Formula & Space group & Functional & First-neighbor distance r(B–O) [angstrom] & First-neighbor distance r(Fe–O) [angstrom] & First-neighbor distance r(Pa–O) [angstrom] \\
\hline
Fe₃Pa(BO₃)₄ & #1 & r2SCAN+U & 1.35 & 1.98 & 2.17 \\